Computed values

r2SCAN+rVV10 predicts that In2V2Te5 [P3m1] (remark: the magnetic order is undecided) has a net moment of 0.00 μB/formula unit.